Within MACE-MPA-0 (machine-learned potential), Mg2Ir3Zn3 (Amm2) is found to have a unit cell volume of 246.1 Å³, a number of formula units Z of 2 and a volume per atom of 15.38 Å³. Within PET-OMat-S (machine-learned potential), Si₂GeC (P-4m2) is found to have a volume of the unit cell (4 atoms) of 61.38 Å³ and a volume per atom of 15.35 Å³. Zn₂TiO₄ (Imma) was studied in r²SCAN+rVV10, where its volume of the unit cell equals 299.4 Å³ and its number of atoms in the cell equals 28. Within SevenNet-0 (machine-learned potential), Ca2Al2O5 (Ima2) is found to have a volume of the unit cell of 418.9 Å³, a number of atoms in the cell of 36 and a volume per atom of 11.64 Å³.